With r2SCAN+U, we obtain for monoclinic MnBiO₃ [C2/c] (remark: the highest polar mode's) a TO phonon at Γ of 588 cm⁻¹. Calculations on cubic CdO [Fm-3m] with vdW-DF3-opt2 yield a TO phonon at Γ of 253 cm⁻¹. Measurements on it find a zone-centre TO phonon of 270 cm⁻¹ (cubic).